FeV(BO3)2 (R32); G0W0@HSE06; spin-conserving Eg^dir (G0W0/HSE06) 3.25 eV; CBM exchange splitting (G0W0, HSE06 starting point) 0.00 eV; Eg (G0W0/HSE06) 3.25 eV; VBM exchange splitting ΔEex (G₀W₀/HSE06) 0.00 eV